With r²SCAN with HSE06 band edges, we obtain for an Ag self-interstitial (Ag_i) in Ag3LaP2S8 (space group C2/c, monoclinic) (Δμ at the growth limit of lowest defect ΔH_f) a formation energy with Fermi level at valence band top (charge +1) of -0.69 eV and a formation energy with Fermi level at valence band top (charge 0) of 1.47 eV. Calculations on Y3MnAlS7 (space group P63) with r2SCAN yield a rms displacement at 298 K (S, c) of 0.087 Å and a rms displacement at 298 K (S, perpendicular to c) of 0.089 Å. With r2SCAN, we obtain for AlIr2Zr2 (space group Immm, orthorhombic) a resistivity times mean free path along worst axis of 19.1 ×10⁻¹⁶ Ω m². With r2SCAN, we obtain for the Sn–O complex (Sn_Ga–O_i) in β-gallium sesquioxide (remark: Sn_Ga–O_i(+1) is lower with its parts further apart) a transition level above valence band (+2/+1) of 0.28 eV and a transition level above valence band (+1/-1) of 1.68 eV. With r2SCAN, we obtain for the (110) surface of Sr2La2O5 (space group Cmce) (remark: with the H2O split) an adsorption energy of H2O on a metal or metalloid ion of -2.39 eV and an adsorption energy of H2O on a metal or metalloid ion less that of NH3 of -1.62 eV. With r²SCAN with spin–orbit coupling, we obtain for Bi2O6PdZn (space group R3, rhombohedral) (remark: The undoped crystal's own electrons and holes change the coefficient by 10 μV/K or more up to 10¹⁸ per cm³ at 600 K and up to 10¹⁹ at 900 K, and the second set's often at heavier doping and lower temperature too. Those values, of which some even have their sign reversed, hang on the gap, and on giving electrons and holes the same relaxation time. r2SCAN usually makes a gap too narrow. HSE06 gives these bands a gap of 1.74 eV) a undoped conductivity over relaxation time (a, 600 K) of 0.0028 ×10¹⁸ per Ω m s, a undoped conductivity over relaxation time (a, 900 K) of 0.090 ×10¹⁸ per Ω m s, a undoped conductivity over relaxation time (c, 600 K) of 0.0029 ×10¹⁸ per Ω m s and a undoped conductivity over relaxation time (c, 900 K) of 0.092 ×10¹⁸ per Ω m s. When BeCa2O7Si2 (P-421m) is measured, the refractive index is 1.664 (gugiaite, at 589 nm, single value). With r2SCAN, we obtain for BeCa2O7Si2 (space group P-421m, tetragonal) an electronic permittivity of 2.85, an ionic permittivity of 5.42, a refractive index of 1.69, a birefringence of 0.013, a reflectance below the gap of 0.066 and an electronic polarisability of 12.5 Å³ per formula unit. Calculations on Gd2Hf2O5S2 (space group I4/mmm, tetragonal) with HSE06 yield a theoretical least direct gap of 3.44 eV and a theoretical band gap with spin-orbit coupling of 3.38 eV. With r2SCAN, we obtain for NbVMo4 (space group P4/mmm) an energy of formation of -0.11 eV/atom. With HSE06, we obtain for germanium(IV) oxide(100) (space group C2/m, monoclinic) (13.7 Å thick film) a surface electron affinity of 5.41 eV. Calculations on La5NiTe2 (space group Pbam, orthorhombic) with r²SCAN+rVV10 yield a hydrostatic bulk modulus of 47.5 GPa. With r2SCAN, we obtain for MgTa4Rh5 (space group P4/mmm) an interband ε2 (0.5 eV) of 63, an interband ε2 (0.75 eV) of 30, an interband ε2 (1 eV) of 23, an interband ε2 (1.25 eV) of 20, an interband ε2 (1.5 eV) of 20 and an interband ε2 (2 eV) of 26. Experiment gives GaSb (F-43m) at ambient pressure a density of 5.619 g/cm³ (single crystal, 293 K). Experiment gives GaSb (zincblende, F-43m) at ambient pressure a = 6.12 Å (293 K). With PBEsol, we obtain for zinc-blende gallium(III) antimonide (external pressure of 1 GPa) a lattice constant a of 6.074 Å, a density of 5.676 g/cm³, a mean distance to the nearest neighbour of 2.630 Å, a shortest distance from Sb to its first shell of neighbours of 2.630 Å, a longest distance from Sb to its first shell of neighbours of 2.630 Å and a change in volume of -1.870 %. Calculations on GaNi2Pd (space group P4/mmm, tetragonal) ((110) biaxial strain, ε = +0.8%) with HSE06 (remark: doubtful: it relaxed to a cell whose proportions differ from the given one's by over 8%) yield a theoretical band gap of 0.00 eV. Calculations on Cl8Na2Ti3 (space group C2/m, monoclinic) with r²SCAN+U yield an effective density of valence states at 300 K of 5.3e+20 per cm³, a distance to the next valence band of its spin of 0.03 eV and a distance to the valence top of the other spin of 0.09 eV. With r²SCAN with HSE06 band edges, we obtain for a vanadium self-interstitial in columbite-type magnesium metavanadate (remark: further charges may be stable) a zero phonon line (hole capture at charge +4) of 2.05 eV, a relaxation energy (hole capture at charge +4) of 0.78 eV, a mean phonon energy (hole capture at charge +4) of 73 meV, a lower bound on the Huang Rhys factor (hole capture at charge +4) of 10.7, a classical barrier to nonradiative capture (hole capture at charge +4) of 0.52 eV and an emission peak if radiative (hole capture at charge +4) of 1.27 eV. With r²SCAN+rVV10, we obtain for an orthorhombic SnS(100)/monoclinic Sb2AsS2(20-1) stack a work of separation of 0.45 J/m², a shortest distance across of 3.42 Å and an interface dipole of -0.01 eV. Calculations on Ba2EuSbO6 (space group Fm-3m) with HSE06, corrected for spin-orbit coupling yield a theoretical band gap of 3.66 eV. Calculations on CdZn7S6Se2 (space group P3m1) with HSE06 yield a theoretical band gap of 2.51 eV. With r²SCAN+U, we obtain for NiCrO4·H2O (space group C2/c) a Neel temperature of 25 K, a mean field temperature of 48 K and a Curie Weiss temperature of -67 K. With r2SCAN, we obtain for La2MoO6 (space group I41/acd, tetragonal) a lattice thermal conductivity along a at 300 K by the Boltzmann equation in r2SCAN of 3.46 W/(m K), a lattice thermal conductivity along b at 300 K by the Boltzmann equation in r2SCAN of 3.46 W/(m K), a lattice thermal conductivity along c at 300 K by the Boltzmann equation in r2SCAN of 2.43 W/(m K), a free path beyond which half of the heat is carried at 300 K by the Boltzmann equation in r2SCAN of 10.9 nm, a mean lattice thermal conductivity with one isotope of each element at 300 K by the Boltzmann equation in r2SCAN of 3.13 W/(m K) and a share of the heat-carrying phonons' scattering that is by four-phonon collisions at 300 K by the Boltzmann equation in r2SCAN of 6.2 %. Calculations on a perovskite LaLuO3(100)/tetragonal SnO2(100) stack with r²SCAN+rVV10 yield a work of separation of 2.14 J/m², a shortest distance across of 2.02 Å and an interface dipole of -1.77 eV. Calculations on Co3Cu4Hf2 (space group Fmmm, orthorhombic) with r2SCAN yield a states at the Fermi level per eV per atom of its element (Hf 5d) of 0.67, a states at the Fermi level per eV per atom of its element (Co 3d) of 0.64 and a states at the Fermi level per eV per atom of its element (Cu 3d) of 0.097. Calculations on Sr3Fe2TeO9 (space group P-3m1) with r²SCAN+U shifted to the HSE06 gap yield a refractive index at long wavelengths of 2.04, an electronic permittivity of 4.17, a refractive index at 589 nm of 2.11, a birefringence at long wavelengths of 0.015, a birefringence at 589 nm of 0.020 and a Abbe number of 22. With r²SCAN+rVV10, we obtain for Al2GeTe (space group I-42d) (at 600 K) a lattice thermal conductivity within one 100 nm grain (a) of 4.9 W/(m K), a lattice thermal conductivity within one 100 nm grain (b) of 4.9 W/(m K) and a lattice thermal conductivity within one 100 nm grain (c) of 4.7 W/(m K). Calculations on AuNbZn (space group P4/nmm, tetragonal) with r2SCAN (remark: metallic, and in good metals electrons carry most of the heat) yield a bulk over shear modulus of 3.64, a longitudinal sound speed of 4.14 km/s, a transverse sound speed of 1.85 km/s, a mean sound speed of 2.09 km/s, a Debye temperature of 245 K and a minimum lattice thermal conductivity of 0.68 W/(m K). With r2SCAN, we obtain for a-HfO2 with a TaZr overlayer (remark: a learned potential made the glass; this method failed a lab check: effective work function on HfO₂) an effective work function of 3.556 eV. Calculations on a H interstitial (H_i) in Be2HgTe3 (space group Cmc21, orthorhombic) with the study of a defect in HSE06 (with r²SCAN+rVV10's lattice and size correction) yield a defect's donor level by HSE06, below the conduction-band bottom of 1.41 eV, a defect's acceptor level by HSE06, above the valence-band top of 0.42 eV, a defect's deepest level by HSE06, from the nearer band edge of 0.42 eV and a formation energy of interstitial H⁺ at the valence-band top, from H2 gas, by HSE06 of 1.37 eV. Experiment gives AlP (F-43m) a smallest direct gap of 3.62 eV. With r²SCAN+rVV10, we obtain for aluminum monophosphide (space group P42/mnm, tetragonal) a theoretical least direct gap of 2.14 eV. With HSE06, we obtain for Co2In3 (space group P-3m1, trigonal) a density of states within about 0.2 eV of the Fermi level of 0.296 states/eV per atom, a spin polarisation near the Fermi level of 10.18 % and a largest spin moment on one atom of 1.980 μB. Calculations on GaCmO3 (space group Pnma, orthorhombic) with r2SCAN yield a nearest neighbours (Ga–O) of 1.98 Å and a nearest neighbours (Cm–O) of 2.34 Å. With r2SCAN, we obtain for Co2IrMo (space group Cmcm, orthorhombic) a sizes of spin moments (with spin-orbit coupling, Co) of 1.35 μB.